IrN₄F₂ in I4₁/a was studied in r2SCAN+rVV10, where its unit cell volume (Z = 16) equals 1674 Å³.

BaMgRu₂O₈ in I4̄ was studied in DFT-PBEsol, where its unit cell volume equals 322.9 Å³ and its number of formula units Z equals 2.

Within SevenNet-0 (machine-learned potential), Ca₂HgO₃ in R3̄m is found to have a unit cell volume (hexagonal axes, Z = 3) of 298.7 Å³.

PrNi₂Ge₂ in I4/mmm was studied in DFT-r2SCAN, where its unit cell volume (Z = 2) equals 168.8 Å³ and its volume per atom equals 16.88 Å³.

Within DFT-r2SCAN, W₂Tc₆ZnSi₁₅ in I4mm is found to have a unit cell volume of 626.4 Å³ and a number of atoms in the cell of 48.

Within DFT-r2SCAN, TaPt₂ in I4/mmm is found to have a unit cell volume (Z = 2) of 96.90 Å³.

TiSiC2 in R3m was studied in rSCAN, where its unit cell volume (hexagonal axes, Z = 3) equals 140.1 Å³.

LiZnAlAs₂ in P4̄m2 was studied in HSEsol, where its unit cell volume equals 95.75 Å³, its number of formula units Z equals 1 and its volume per atom equals 19.15 Å³.

NbW₃AlN₅ in P3m1 was studied in PW91, where its unit cell volume equals 102.9 Å³, its number of formula units Z equals 1 and its volume per atom equals 10.29 Å³.

Within BEEF-vdW, Ag₅ZnAs in P4/mmm is found to have a unit cell volume of 137.7 Å³ and a number of atoms in the cell of 7.

Within GFN1-xTB (tight binding), Ga₃AlNAs₃ in Pmm2 is found to have a unit cell volume (8 atoms) of 160.8 Å³.

K2Pt3Se4 in Fmmm was studied in rev-vdW-DF2, where its unit cell volume equals 937.1 Å³ and its number of atoms in the cell equals 36.